Simulation summary

When Y2MnZnC [P4/mmm] is calculated with r2SCAN, the hull distance is 0.0 meV/atom, the cohesive energy is 4.51 eV/atom, the electronic DOS g(EF) is 0.58 per eV per atom, the band value of the electronic specific heat coefficient is 6.85 mJ/(mol K²) and the D_calc is 5.39 g cm⁻³. When YZrRh2 [P4/mmm] is calculated with r2SCAN, the hull distance is 67 meV/atom, the cohesive energy is 5.98 eV/atom, the electronic DOS g(EF) is 0.72 per eV per atom, the band value of the electronic specific heat coefficient is 6.80 mJ/(mol K²) and the D_calc is 8.56 g cm⁻³. When CuGe2As3 [Imm2] is calculated with r2SCAN, the hull distance is 6 meV/atom, the cohesive energy is 3.44 eV/atom, the electronic DOS g(EF) is 0.08 per eV per atom, the band value of the electronic specific heat coefficient is 1.20 mJ/(mol K²) and the D_calc is 5.45 g cm⁻³. We ran r2SCAN on Na3Cd2PtO6 [C2/m] and found that its hull distance is 0.0 meV/atom, its cohesive energy is 3.64 eV/atom, its electronic DOS g(EF) is 0.38 per eV per atom, its band value of the electronic specific heat coefficient is 10.8 mJ/(mol K²), its D_calc is 6.58 g cm⁻³ and its formation energy per atom including spin-orbit coupling is -1.312 eV/atom. When HfZrMoPd [F-43m] is calculated with r2SCAN, the hull distance is 56 meV/atom, the cohesive energy is 5.82 eV/atom, the electronic DOS g(EF) is 0.42 per eV per atom, the band value of the electronic specific heat coefficient is 3.92 mJ/(mol K²), the D_calc is 10.84 g cm⁻³ and the formation energy per atom including spin-orbit coupling is -0.377 eV/atom. When ScIr5 [Cmmm] is calculated with r2SCAN, the hull distance is 56 meV/atom, the cohesive energy is 7.03 eV/atom, the electronic DOS g(EF) is 0.82 per eV per atom, the band value of the electronic specific heat coefficient is 11.64 mJ/(mol K²), the D_calc is 18.8 g cm⁻³ and the formation energy per atom including spin-orbit coupling is -0.425 eV/atom. When Rb2CuZn3F12 [P21/m] is calculated with r2SCAN, the hull distance is 0.0 meV/atom, the cohesive energy is 3.54 eV/atom, the electronic DOS g(EF) is 0.26 per eV per atom, the band value of the electronic specific heat coefficient is 11.0 mJ/(mol K²) and the D_calc is 4.20 g cm⁻³. We ran r2SCAN on LaPt2Ga2 [I4/mmm] and found that its hull distance is 87 meV/atom, its cohesive energy is 5.18 eV/atom, its electronic DOS g(EF) is 0.64 per eV per atom, its band value of the electronic specific heat coefficient is 7.50 mJ/(mol K²), its D_calc is 11.35 g cm⁻³ and its formation energy per atom including spin-orbit coupling is -0.967 eV/atom. We ran r2SCAN on La2RuAg [P2/m] and found that its hull distance is 42 meV/atom, its cohesive energy is 4.51 eV/atom, its electronic DOS g(EF) is 0.59 per eV per atom, its band value of the electronic specific heat coefficient is 5.60 mJ/(mol K²) and its D_calc is 7.97 g cm⁻³. When Ba2HfTaO6 [Fm-3m] is calculated with r2SCAN, the hull distance is 37 meV/atom, the cohesive energy is 6.93 eV/atom, the electronic DOS g(EF) is 0.21 per eV per atom, the band value of the electronic specific heat coefficient is 4.9 mJ/(mol K²), the D_calc is 8.59 g cm⁻³ and the formation energy per atom including spin-orbit coupling is -3.379 eV/atom. When Ca3Ag2In4 [C2/m] is calculated with r2SCAN, the hull distance is 2 meV/atom, the cohesive energy is 2.90 eV/atom, the electronic DOS g(EF) is 0.38 per eV per atom, the band value of the electronic specific heat coefficient is 8.01 mJ/(mol K²) and the D_calc is 5.74 g cm⁻³. We ran r2SCAN on AgZn8 [C2/m] and found that its hull distance is 10 meV/atom, its cohesive energy is 1.64 eV/atom, its electronic DOS g(EF) is 0.21 per eV per atom, its band value of the electronic specific heat coefficient is 4.41 mJ/(mol K²) and its D_calc is 8.10 g cm⁻³.